DFT results

We ran r²SCAN on BC3Ti4 (Cm, monoclinic) and found that its mean separation ⟨d⟩ between boron and its 2 closest neighbors is 1.741 angstrom and its mean separation ⟨d⟩ between carbon and its 2 closest neighbors is 2.023 angstrom.